Within DFT-PBEsol, SrCeAlO4 [I4mm] (remark: another spin order may be lower) is found to have a magnetic moment of 0.99 μB per formula unit.
Within DFT-PBE, Fe2Ni [P-3m1] is found to have a magnetic moment per formula unit of 5.8 μB.